According to r2SCAN meta-GGA, CdAg<sub>2</sub>GeSe<sub>2</sub>Te<sub>2</sub> (space group C2) (remark: doubtful: the gap is so narrow that the bands may be inverted) has a hole mass (harmonic mean over directions) of 0.568 m_e. According to r2SCAN meta-GGA, Zn<sub>3</sub>Be<sub>2</sub>S<sub>2</sub>Te<sub>3</sub> (space group R3m) has a hole mass (harmonic mean over directions) of 0.323 m_e. At the r2SCAN+rVV10 level, ordered Zr<sub>0.75</sub>Ti<sub>0.25</sub>O<sub>2</sub> (space group P-43m) (remark: doubtful) shows a hole mass (harmonic mean over directions) of 2.353 m_e. At the mBJ level, Zn<sub>2</sub>Cd<sub>2</sub>S<sub>3</sub>Se (space group Pmm2) shows a hole mass (harmonic mean over directions) of 0.585 m_e. At the r2SCAN meta-GGA level, InTl<sub>2</sub>N<sub>3</sub>O<sub>6</sub> (space group C2) shows a hole mass (harmonic mean over directions) of 1.671 m_e, a shear modulus (Hill average) of 8.97 GPa, a Young's modulus (Hill average) of 23.97 GPa, a Poisson's ratio (Hill average) of 0.335, a longitudinal speed of sound in a polycrystal of 2.527 km/s and a transverse speed of sound in a polycrystal of 1.258 km/s. At the TM level, a 2D sheet of InScS<sub>3</sub> (space group Cmc2<sub>1</sub>) (1L nanosheet) shows a hole mass (harmonic mean over directions) of 0.435 m_e. At the r2SCAN+D3(BJ) level, Sb3AlSe2S2Te2 (space group Cm) shows a hole mass (harmonic mean over directions) of 0.451 m_e. According to DFT (PBEsol), AgLi<sub>2</sub>PSe<sub>4</sub> (space group I-42m) has a hole mass (harmonic mean over directions) of 0.962 m_e, a shear modulus (Hill average) of 9.57 GPa, a Young's modulus (Hill average) of 26.38 GPa, an elastic constant C11 of 50.68 GPa, an elastic constant C12 of 37.23 GPa and an elastic constant C13 of 30.38 GPa. At the TASK level, Sn<sub>2</sub>ZnCdAs<sub>4</sub> (space group I-4) shows a hole mass (harmonic mean over directions) of 0.095 m_e. At the DFT (PBEsol) level, Sc<sub>3</sub>LuLi<sub>4</sub>Te<sub>8</sub> (space group C2/m) shows a hole mass (harmonic mean over directions) of 0.230 m_e, a shear modulus (Hill average) of 30.36 GPa, a Young's modulus (Hill average) of 75.25 GPa, a Poisson's ratio (Hill average) of 0.239 and a longitudinal speed of sound in a polycrystal of 3.969 km/s. At the r2SCAN+D3(BJ) level, Al<sub>3</sub>GaAsP<sub>2</sub>Sb (space group Cm) shows a hole mass (harmonic mean over directions) of 0.257 m_e and an energy of mixing from GaAl3P3Sb and GaAl3As3Sb in the R3m structure of 2.593 meV/atom. At the optB88-vdW level, NaK<sub>5</sub>O<sub>2</sub>Po (space group P4/mmm) (remark: doubtful) shows a hole mass (harmonic mean over directions) of 2.436 m_e. According to r2SCAN meta-GGA, Zr<sub>3</sub>Pb<sub>2</sub>CaO<sub>9</sub> (space group Cmmm) (at a pressure of 4.5 GPa) has a hole mass (harmonic mean over directions) of 1.662 m_e. According to TASK, Ba<sub>4</sub>PBiO (space group I4mm) has a hole mass (harmonic mean over directions) of 0.434 m_e. At the r2SCAN-L level, LuAgO2 (space group P63/mmc) (remark: doubtful) shows a hole mass (harmonic mean over directions) of 1.577 m_e. At the r2SCAN+D3(BJ) level, C2H8N2 (space group P21/c) (remark: doubtful) shows a hole mass (harmonic mean over directions) of 1.496 m_e.